Simulation summary

Task: estimate the r²SCAN with HSE06 band edges result for antimony at the germanium position in MgGe₂O₅ [P1̄, no. 2] (Wyckoff position 1b at (0, 0, 0.5), most favourable chemical potential limit for the defect).
Answer: defect formation energy at the valence band maximum (q = +1) -2.59 eV and defect formation energy at the valence band maximum (q = -1) 5.70 eV

Q: What does r²SCAN+rVV10 with HSE06 band edges give for Li on Cd's site in defect chalcopyrite CdAl2Te4 [I-4] (in the growth that favours it most) (remark: further charges may be stable)?
A: The defect formation energy at the valence band maximum (q = 0) is 0.81 eV and the defect formation energy at the valence band maximum (q = -1) is 1.21 eV.

Task: estimate the r²SCAN+rVV10 with HSE06 band edges result for beryllium at the boron position in SnB₂O₃F₂ [P31m, no. 157] (at the defect's most favorable μ limit) (remark: further charges may be stable).
Answer: defect formation energy at the valence band maximum (q = 0) 1.36 eV and defect formation energy at the valence band maximum (q = -1) 2.76 eV

Q: What does r²SCAN with HSE06 band edges give for interstitial H in In6S7 [P21/m] (in the growth that favours it most) (remark: further charges may be stable)?
A: The defect formation energy at the valence band maximum (q = +1) is 0.96 eV and the defect formation energy at the valence band maximum (q = -1) is 2.53 eV.

Q: What does r²SCAN with HSE06 band edges give for arsenic at the silicon position in Fe₃Al₂Si₃ [P1̄, no. 2] (2i site at (0.46, 0.59, 0.65), under the growth conditions most favorable for the defect) (remark: further charges may be stable)?
A: The defect formation energy at the valence band maximum (q = +1) is 1.14 eV.

Q: What does r²SCAN with HSE06 band edges give for a germanium antisite on the zinc site in ZnGeAsP [Cc, no. 9] (at the defect's most favorable μ limit) (remark: further charges may be stable)?
A: The defect formation energy at the valence band maximum (q = +2) is -0.13 eV, the defect formation energy at the valence band maximum (q = +1) is 0.79 eV and the defect formation energy at the valence band maximum (q = 0) is 1.98 eV.

Q: What does r²SCAN with HSE06 band edges give for O on F's site in CaIn2F8 [C2/m] (site 8j at 0.14 0.19 0.32, in the growth that favours it most) (remark: further charges may be stable)?
A: The defect formation energy at the valence band maximum (q = +3) is -2.41 eV, the defect formation energy at the valence band maximum (q = +2) is -1.35 eV, the defect formation energy at the valence band maximum (q = 0) is 1.99 eV and the defect formation energy at the valence band maximum (q = -1) is 5.96 eV.

Q: What does r²SCAN with HSE06 band edges give for Sb on Ge's site in Ag2GeS3 [Cmc21] (in the growth that favours it most)?
A: The defect formation energy at the valence band maximum (q = +1) is 0.11 eV, the defect formation energy at the valence band maximum (q = 0) is 0.74 eV and the defect formation energy at the valence band maximum (q = -1) is 1.74 eV.

Q: What does r²SCAN with HSE06 band edges give for a molybdenum antisite on the indium site in Bi₃InMo₂O₁₂ [C2/c, no. 15] (at the defect's most favorable μ limit)?
A: The defect formation energy at the valence band maximum (q = +3) is -6.87 eV, the defect formation energy at the valence band maximum (q = +2) is -4.47 eV, the defect formation energy at the valence band maximum (q = +1) is -1.88 eV and the defect formation energy at the valence band maximum (q = 0) is 1.26 eV.

Task: estimate the r²SCAN with HSE06 band edges result for Pb vacancy in Pb6B10O21 [P-1] (site 2i at 0.34 0.14 0.7, in the growth that favours it most) (remark: further charges may be stable).
Answer: defect formation energy at the valence band maximum (q = -1) 3.92 eV and defect formation energy at the valence band maximum (q = -2) 5.29 eV

Task: estimate the r²SCAN with HSE06 band edges result for Tb on Ag's site in AgAlO2 [Pna21] (in equilibrium with the phases into which the crystal would decompose) (remark: further charges may be stable).
Answer: defect formation energy at the valence band maximum (q = +2) -0.70 eV

Task: estimate the r²SCAN with HSE06 band edges result for the calcium vacancy in Ca₂ZrO₄ [Pbam, no. 55] (at the defect's most favorable μ limit) (remark: further charges may be stable).
Answer: defect formation energy at the valence band maximum (q = +2) 2.80 eV, defect formation energy at the valence band maximum (q = +1) 3.56 eV, defect formation energy at the valence band maximum (q = 0) 4.38 eV, defect formation energy at the valence band maximum (q = -1) 4.87 eV and defect formation energy at the valence band maximum (q = -2) 6.07 eV

Task: estimate the r²SCAN with HSE06 band edges result for the germanium vacancy in beta-germanium nitride [P6₃/m, no. 176] (chemical potential limit: equilibrium with host decomposition phases).
Answer: defect formation energy at the valence band maximum (q = 0) 6.42 eV, defect formation energy at the valence band maximum (q = -1) 9.05 eV, defect formation energy at the valence band maximum (q = -3) 14.47 eV and defect formation energy at the valence band maximum (q = -4) 17.37 eV

Q: What does r²SCAN with HSE06 band edges give for bromine at the selenium position in sulvanite-type copper vanadium selenide (at the defect's most favorable μ limit)?
A: The defect formation energy at the valence band maximum (q = +1) is 0.39 eV, the defect formation energy at the valence band maximum (q = 0) is 1.06 eV and the defect formation energy at the valence band maximum (q = -1) is 2.35 eV.

Task: estimate the r²SCAN+rVV10 with HSE06 band edges result for In on Bi's site in BiInSe3 [R3m] (in the growth that favours it most) (remark: further charges may be stable).
Answer: defect formation energy at the valence band maximum (q = 0) 0.03 eV

Task: estimate the r²SCAN with HSE06 band edges result for an interstitial hydrogen atom in Ca₃Al₂P₄ [C2/c, no. 15] (at the defect's most favorable μ limit).
Answer: defect formation energy at the valence band maximum (q = +1) 0.57 eV and defect formation energy at the valence band maximum (q = -1) 2.86 eV

Q: What does r²SCAN with HSE06 band edges give for thulium at the zinc position in ordered Mg₀.₅Zn₀.₅O [Pmc2₁, no. 26] (at the defect's most favorable μ limit) (remark: further charges may be stable)?
A: The defect formation energy at the valence band maximum (q = +1) is -1.91 eV and the defect formation energy at the valence band maximum (q = 0) is 1.86 eV.

Q: What does r²SCAN with HSE06 band edges give for an aluminum antisite on the zinc site in ZnAl₁₀O₁₆ [R3m, no. 160] (at the defect's most favorable μ limit)?
A: The defect formation energy at the valence band maximum (q = +1) is -3.81 eV, the defect formation energy at the valence band maximum (q = 0) is 2.52 eV and the defect formation energy at the valence band maximum (q = -1) is 9.45 eV.

Q: What does r²SCAN with HSE06 band edges give for holmium at the indium position in Ba₂InSbO₆ [Fm3̄m, no. 225] (at the defect's most favorable μ limit)?
A: The defect formation energy at the valence band maximum (q = 0) is 0.03 eV.

Task: estimate the r²SCAN+rVV10 with HSE06 band edges result for oxygen at the selenium position in BaAsSe₃ [P2₁/c, no. 14] (Wyckoff position 4e (0.13, 0.19, 0.95), at the chemical potential limit most favorable to the defect) (remark: further charges may be stable).
Answer: defect formation energy at the valence band maximum (q = +1) 0.53 eV and defect formation energy at the valence band maximum (q = 0) 0.56 eV

Q: What does r²SCAN+rVV10 with HSE06 band edges give for vanadium at the zinc position in defect chalcopyrite zinc aluminum telluride (at the defect's most favorable μ limit) (remark: further charges may be stable)?
A: The defect formation energy at the valence band maximum (q = +2) is 0.58 eV, the defect formation energy at the valence band maximum (q = +1) is 0.10 eV, the defect formation energy at the valence band maximum (q = 0) is 0.96 eV, the defect formation energy at the valence band maximum (q = -1) is 3.08 eV and the defect formation energy at the valence band maximum (q = -2) is 5.82 eV.

Task: estimate the r²SCAN with HSE06 band edges result for magnesium at the indium position in thortveitite-type indium disilicate (at the defect's most favorable μ limit) (remark: further charges may be stable).
Answer: defect formation energy at the valence band maximum (q = +2) 2.47 eV, defect formation energy at the valence band maximum (q = 0) 1.55 eV and defect formation energy at the valence band maximum (q = -1) 3.20 eV

Task: estimate the r²SCAN with HSE06 band edges result for an interstitial hydrogen atom in C40 chromium disilicide (at the defect's most favorable μ limit).
Answer: defect formation energy at the valence band maximum (q = +1) 1.77 eV, defect formation energy at the valence band maximum (q = 0) 2.72 eV and defect formation energy at the valence band maximum (q = -1) 4.76 eV

Q: What does r²SCAN+rVV10 with HSE06 band edges give for the scandium vacancy in YSc₂In₃Se₆ [C2/m, no. 12] (at the defect's most favorable μ limit)?
A: The defect formation energy at the valence band maximum (q = 0) is 0.45 eV, the defect formation energy at the valence band maximum (q = -1) is 0.45 eV, the defect formation energy at the valence band maximum (q = -2) is 0.46 eV and the defect formation energy at the valence band maximum (q = -3) is 0.48 eV.